Q: What does r2SCAN+U give for CuMnTeO6 in P42nm?
A: The isochoric heat capacity (50 K) is 15.3 J/(mol K), the isochoric heat capacity (100 K) is 56.7 J/(mol K), the isochoric heat capacity (200 K) is 127.8 J/(mol K), the isochoric heat capacity (298 K) is 167.4 J/(mol K), the isochoric heat capacity (600 K) is 207.0 J/(mol K) and the isochoric heat capacity (1000 K) is 217.8 J/(mol K).

Task: estimate the r2SCAN result for ordered Mg0.5Zn0.5S in Pna21.
Answer: isochoric heat capacity (50 K) 10.0 J/(mol K), isochoric heat capacity (100 K) 23.6 J/(mol K), isochoric heat capacity (200 K) 39.0 J/(mol K), isochoric heat capacity (298 K) 44.4 J/(mol K), isochoric heat capacity (600 K) 48.4 J/(mol K) and isochoric heat capacity (1000 K) 49.4 J/(mol K)

Task: estimate the r2SCAN result for Ag2SeO4 in I-42m.
Answer: isochoric heat capacity (50 K) 56.7 J/(mol K), isochoric heat capacity (100 K) 87.5 J/(mol K), isochoric heat capacity (200 K) 120.4 J/(mol K), isochoric heat capacity (298 K) 139.3 J/(mol K), isochoric heat capacity (600 K) 162.4 J/(mol K) and isochoric heat capacity (1000 K) 170.1 J/(mol K)

Task: estimate the r2SCAN result for beta-AgVO3 in Cm.
Answer: isochoric heat capacity (50 K) 24.5 J/(mol K), isochoric heat capacity (100 K) 49.0 J/(mol K), isochoric heat capacity (200 K) 80.0 J/(mol K), isochoric heat capacity (298 K) 96.5 J/(mol K), isochoric heat capacity (600 K) 115.5 J/(mol K) and isochoric heat capacity (1000 K) 121.0 J/(mol K)

Q: What does r2SCAN+U give for LiFeSi2O6 pyroxene in P21/c?
A: The isochoric heat capacity (50 K) is 14 J/(mol K), the isochoric heat capacity (100 K) is 54 J/(mol K), the isochoric heat capacity (200 K) is 123 J/(mol K), the isochoric heat capacity (298 K) is 164 J/(mol K), the isochoric heat capacity (600 K) is 218 J/(mol K) and the isochoric heat capacity (1000 K) is 237 J/(mol K).

Task: estimate the r2SCAN result for Ag2BeSiSe4 in I-4.
Answer: isochoric heat capacity (50 K) 71.2 J/(mol K), isochoric heat capacity (100 K) 120.8 J/(mol K), isochoric heat capacity (200 K) 163.2 J/(mol K), isochoric heat capacity (298 K) 180.0 J/(mol K), isochoric heat capacity (600 K) 194.4 J/(mol K) and isochoric heat capacity (1000 K) 197.6 J/(mol K)

Q: What does r2SCAN give for AgCuIn2S4 in I-4?
A: The isochoric heat capacity (50 K) is 68.8 J/(mol K), the isochoric heat capacity (100 K) is 119.2 J/(mol K), the isochoric heat capacity (200 K) is 168.0 J/(mol K), the isochoric heat capacity (298 K) is 184.0 J/(mol K), the isochoric heat capacity (600 K) is 195.2 J/(mol K) and the isochoric heat capacity (1000 K) is 198.4 J/(mol K).

Q: What does r2SCAN give for Na2SnF6 in P42/mnm?
A: The isochoric heat capacity (50 K) is 44.1 J/(mol K), the isochoric heat capacity (100 K) is 101.7 J/(mol K), the isochoric heat capacity (200 K) is 164.7 J/(mol K), the isochoric heat capacity (298 K) is 190.8 J/(mol K), the isochoric heat capacity (600 K) is 215.1 J/(mol K) and the isochoric heat capacity (1000 K) is 220.5 J/(mol K).